Simulation summary

With r2SCAN, we obtain for MnCoP2 (Pmn2_1, No. 31) a volume of the unit cell of 93.28 Å³ and a number of atoms in the cell of 8.
Calculations on ZrP3 (Pnma, No. 62) with r2SCAN yield a volume of the conventional unit cell (16 atoms) of 269.0 Å³.
With HISS, we obtain for AgGeSb (P6_3mc, No. 186) (remark: doubtful: it relaxed to a cell whose proportions differ from the given one's by over 8%) a unit-cell volume of 143.9 Å³ and a number of atoms in the cell of 6.
Calculations on Heusler FeCo2Ge (Fm-3m) with r2SCAN yield a cell volume (Z = 4) of 185.6 Å³ and a volume per atom of 11.60 Å³.
With PBEsol, we obtain for AuCu3Zn4 (P4/mmm, No. 123) a volume of the conventional unit cell of 104.8 Å³ and a number of atoms in the cell of 8.
Calculations on Tb2Co3Ge5 (Ibam, No. 72) with PBEsol yield a conventional cell volume of 629.6 Å³ and a number of atoms in the cell of 40.
With optB88-vdW, we obtain for chalcopyrite copper gallium diselenide a cell volume of 362.0 Å³ and a number of formula units Z of 4.
Calculations on 3C-silicon carbide with PBEsol yield a unit-cell volume (Z = 4) of 82.66 Å³ and a volume per atom of 10.33 Å³.
With MACE-MPA-0 (machine-learned potential), we obtain for HfAgAu7 (Fmm2) a volume of the conventional unit cell (Z = 4) of 658.0 Å³.
With r2SCAN, we obtain for ordered AlAs0.75Sb0.25 (Cm, No. 8) a unit-cell volume of 390.8 Å³, a number of atoms in the cell of 16 and a volume per atom of 24.43 Å³.
With r²SCAN+SOC, we obtain for CaLaS2 (P4/mmm, No. 123) a cell volume (Z = 1) of 97.97 Å³ and a volume per atom of 24.49 Å³.
With PBEsol, we obtain for Sc2Co2RuIr (C2/m, No. 12) a unit-cell volume (Z = 2) of 173.5 Å³.
With PET-OMat-S (machine-learned potential), we obtain for FeCoNi (I4mm, No. 107) a unit cell volume (6 atoms) of 66.72 Å³.
Calculations on Mg2CaHgTe4 (R3m, No. 160) with PBE yield a conventional cell volume (hexagonal axes) of 695.5 Å³ and a number of formula units Z of 3.
Calculations on CsCl2F (P4/mmm, No. 123) with r²SCAN+rVV10 yield a cell volume V of 117.8 Å³ and a number of formula units Z of 1.
With r²SCAN+rVV10, we obtain for SrZn2As2 (P-3m1) a conventional cell volume (Z = 1) of 110.2 Å³.